First-principles data

DFT-r2SCAN gives Ba2V2Te2O11 in P21/m a volume of the conventional unit cell of 555.6 Å³ and a number of atoms in the cell of 34.

DFT-PBEsol predicts that CoNi in Pmma has a unit cell volume of 41.64 Å³, a number of formula units Z of 2 and a volume per atom of 10.41 Å³.

N12 predicts that Hf2 N4 Ti1 V1 Zr4 in Imm2 has a conventional cell volume of 343.0 Å³ and a number of atoms in the cell of 24.

r²SCAN+U predicts that Co2TiO4 in Imma has a unit cell volume of 303.5 Å³, a number of atoms in the cell of 28 and a volume per atom of 10.84 Å³.

DFT-HSE06 predicts that O4 Pt1 V1 in Cmmm has a conventional cell volume of 122.3 Å³ and a number of formula units Z of 2.

DFT-PBE predicts that C1 Ge4 in I-4m2 has a unit cell volume (20 atoms) of 372.3 Å³.

DFT-PBEsol predicts that Ir1 Mn1 Rh1 V1 in Pmmm (remark: doubtful) has a volume of the conventional unit cell (Z = 1) of 51.67 Å³ and a volume per atom of 12.92 Å³.

PET-OMat-S (machine-learned potential) predicts that Bi1 In1 Ni2 in Pmn2₁ has a volume of the conventional unit cell of 142.0 Å³ and a number of formula units Z of 2.

r²SCAN+U gives As2 Fe2 O9 Rb2 in Pnma a volume of the conventional unit cell (Z = 4) of 928.2 Å³.

DFT-r2SCAN predicts that CsCu2S2 in I4/mmm has a unit-cell volume of 216.0 Å³, a number of atoms in the cell of 10 and a volume per atom of 21.60 Å³.

DFT (LDA) gives ordered Ga₀.₅Al₀.₅As₀.₅P₀.₅ in I2₁2₁2₁ a unit cell volume of 338.8 Å³ and a number of atoms in the cell of 16.

DFT-PBEsol predicts that ordered Cd₀.₅Zn₀.₅S in R3m has a volume of the conventional unit cell (hexagonal axes) of 266.4 Å³ and a number of atoms in the cell of 12.

DFT-PBEsol predicts that Al1 Mg2 O8 Sc3 in R-3m has a conventional cell volume (hexagonal axes, 42 atoms) of 474.4 Å³.

PET-MAD-S 1.6 (machine-learned potential) predicts that AgRa2ReO6 in Fm-3m has a volume of the conventional unit cell (40 atoms) of 633.6 Å³.

DFT-PBEsol predicts that La4 N4 Ni1 Pd1 in Cmmm has a unit-cell volume (20 atoms) of 338.8 Å³ and a volume per atom of 16.94 Å³.

r²SCAN+rVV10 predicts that SrY2Te4 in P2/m has a unit cell volume (7 atoms) of 254.5 Å³.

PET-OMat-S (machine-learned potential) gives Mg1 Sn1 Sr1 in Pnma a unit-cell volume of 359.3 Å³ and a number of atoms in the cell of 12.

EAM (force field) predicts that Ag5 Au2 in I4/mmm has a unit cell volume of 238.2 Å³, a number of atoms in the cell of 14 and a volume per atom of 17.01 Å³.

DFT-HSE06 gives Bi1 La1 O2 Se1 in Cmcm a conventional cell volume of 386.4 Å³, a number of formula units Z of 4 and a volume per atom of 19.32 Å³.

DFT-HSE06 gives Bi1 Cu1 Se2 in R3m a cell volume V (hexagonal axes) of 344.2 Å³ and a number of atoms in the cell of 12.

PET-MAD-S 1.6 (machine-learned potential) gives S1 Se1 Sn4 Te2 in R-3m a cell volume V (hexagonal axes) of 700.1 Å³ and a number of formula units Z of 3.

rVV10 gives FeOCl (iron oxychloride) in P2/c a volume of the unit cell of 97.29 Å³ and a number of atoms in the cell of 6.

DFT-PBE gives Al1 Ga2 Sb3 in P3m1 a volume of the conventional unit cell of 180.1 Å³ and a number of formula units Z of 1.

GAM predicts that Ti2Ta5 in I4/mmm has a unit cell volume (Z = 2) of 252.9 Å³.

MACE-MPA-0 (machine-learned potential) gives ordered CdSiP₀.₅As₁.₅ in C2 a unit cell volume (16 atoms) of 383.2 Å³.

DFT-PBEsol predicts that B7N3P3As in Imm2 has a unit cell volume of 258.2 Å³, a number of atoms in the cell of 28 and a volume per atom of 9.221 Å³.

DFT (LDA) gives Sb (antimony) in Fm-3m a conventional cell volume (4 atoms) of 102.4 Å³ and a volume per atom of 25.60 Å³.

DFT-HSE06 predicts that Cd1 S1 Se5 Zn5 in P3m1 has a volume of the unit cell of 282.3 Å³ and a number of atoms in the cell of 12.

DFT-r2SCAN predicts that B2 CdAu in Pm-3m has a unit-cell volume (Z = 1) of 37.84 Å³ and a volume per atom of 18.92 Å³.

BEEF-vdW predicts that AgHgPS4 in I-4 has a conventional cell volume of 363.2 Å³, a number of atoms in the cell of 14 and a volume per atom of 25.94 Å³.

DFT-r2SCAN gives C1 Ca1 Y2 in P-3m1 a unit cell volume of 109.2 Å³ and a number of atoms in the cell of 4.

GFN1-xTB (tight binding) gives ordered AlP₀.₇₅As₀.₂₅ in I-42m a volume of the unit cell of 342.8 Å³ and a number of atoms in the cell of 16.